Simulation summary

Cu₂HfIn in P6₃/mmc
functional: r²SCAN
orbital-resolved DOS at EF for Cu 3d (eV⁻¹ per Cu atom): 0.078
orbital-resolved DOS at EF for Hf 5d (eV⁻¹ per Hf atom): 0.69
orbital-resolved DOS at EF for In 5s (eV⁻¹ per In atom): 0.013
orbital-resolved DOS at EF for In 5p (eV⁻¹ per In atom): 0.28

BaGe₇P₁₂ in R3̄, conduction electrons
functional: r²SCAN + spin-orbit coupling
remark: The undoped crystal's own electrons and holes change the coefficient by 10 μV/K or more up to 10¹⁸ per cm³ at 900 K, and the second set's often at heavier doping and lower temperature too. Those values hang on the gap, and on giving electrons and holes the same relaxation time. r2SCAN usually makes a gap too narrow. HSE06 gives these bands a gap of 1.62 eV
600 K Seebeck coefficient when doped to 1e+18 carriers per cubic centimeter: -711 uV/K
600 K Seebeck coefficient when doped to 1e+19 carriers per cubic centimeter: -513 uV/K
600 K Seebeck coefficient when doped to 1e+20 carriers per cubic centimeter: -314 uV/K
600 K Seebeck coefficient when doped to 1e+21 carriers per cubic centimeter: -115 uV/K

Sn₂Nb₂O₇ in C2/m
functional: r²SCAN
cell volume per atom: 14 Å^3/atom

CaRhGa₃ in I4mm
functional: r²SCAN
remark: metallic, and in good metals electrons carry most of the heat
Wiedemann–Franz estimate of κe at T = 300 K: 26 W/(m·K)
B/G ratio: 3.10
longitudinal wave velocity: 4.28 km/s
sound velocity vT (shear mode): 2.03 km/s
Debye sound velocity vD: 2.29 km/s
Debye temperature: 255 K
κph,min: 0.65 W/(m·K)